First-principles data

Cu₃K₅O₄ (space group P1̄) / r2SCAN+U, harmonic, at constant volume / harmonic lattice specific heat at T = 298 K at the r²SCAN+U level 265 J/(mol K)
O₆Pt₂Ti (space group P4₂/mnm) / r2SCAN+U, harmonic, at constant volume / harmonic lattice specific heat at T = 298 K at the r²SCAN+U level 159.3 J/(mol K)